Simulation summary

Compound  Symmetry  Functional  Remark  Result
cubic BaTiO$_3$  Pm$\bar{3}$m  HISS  -  unit cell volume (Z = 1) 62.24 Å³; volume per atom 12.45 Å³
V$_6$Rh$_{12}$Zn  R$\bar{3}$  r²SCAN  -  unit cell volume (hexagonal axes) 773.5 Å³; number of formula units Z 3
MoSb  P63/mmc  r²SCAN  -  unit cell volume 85.46 Å³; number of atoms in the cell 4
Ga$_2$Al$_2$Te$_5$Se  Cm  rVV10  -  unit cell volume 584.3 Å³; number of formula units Z 2
rock-salt TiN  -  DFT-LDA  -  unit cell volume 72.59 Å³; number of atoms in the cell 8
Sr2Zn3InGe4  P-4m2  r²SCAN  -  unit cell volume (10 atoms) 215.7 Å³
Sn$_2$PbSi  P3m1  r²SCAN+SOC  -  unit cell volume (8 atoms) 259.4 Å³
Nb$_5$Ge$_3$B  P6$_3$/mcm  r²SCAN  -  unit cell volume 276.5 Å³; number of atoms in the cell 18
Al$_2$S$_2$IBr  Cm  rev-vdW-DF2  -  unit cell volume 340.9 Å³; number of formula units Z 2
BSiSbN$_4$  R3  N12  -  unit cell volume (hexagonal axes, Z = 3) 299.9 Å³
BaRuAs  P4/nmm  GGA-PBEsol  -  unit cell volume (6 atoms) 165.7 Å³
Cu$_3$Sn  P6$_3$/mmc  MS1  -  unit cell volume 109.9 Å³; number of atoms in the cell 8; volume per atom 13.74 Å³
Cu$_2$Ga$_2$S$_3$Se  C2  PBE+D4+U  -  unit cell volume 307.4 Å³; number of formula units Z 2
CuTiP2  P4/nmm  vdW-DF-cx  -  unit cell volume 107.0 Å³; number of formula units Z 2; volume per atom 13.38 Å³
InB3N3As  R3m  HSE  -  unit cell volume (hexagonal axes) 241.2 Å³; number of atoms in the cell 24
delafossite CuTaN2  R-3m  r²SCANh  -  unit cell volume (hexagonal axes) 148.1 Å³; number of atoms in the cell 12
C$_6$Br$_6$  P2$_1$/c  r²SCAN+rVV10  -  unit cell volume 492.9 Å³; number of formula units Z 2
C$_{14}$H$_{17}$Cl$_3$CuN$_2$O$_2$  P$\bar{1}$  r²SCAN+rVV10  -  unit cell volume 826.0 Å³; number of formula units Z 2
Ca$_3$MgCuAg  I4/mmm  r²SCAN  -  unit cell volume 628.0 Å³; number of atoms in the cell 24; volume per atom 26.17 Å³
TaCu$_2$  I4/mmm  optB88-vdW  -  unit cell volume 84.47 Å³; number of formula units Z 2
Te  Pm$\bar{3}$m  GGA-PBEsol  doubtful: two programs disagree under PBEsol  unit cell volume (1 atom) 31.30 Å³; volume per atom 31.30 Å³
Co$_3$Sn$_4$  R$\bar{3}$m  r²SCAN+rVV10  -  unit cell volume (hexagonal axes, Z = 3) 370.9 Å³; volume per atom 17.66 Å³
C14 Mo$_2$Co$_3$Si  -  r²SCAN+rVV10  -  unit cell volume (12 atoms) 140.9 Å³; volume per atom 11.74 Å³
Sc2TiNi3  Immm  r²SCAN  -  unit cell volume (Z = 2) 182.5 Å³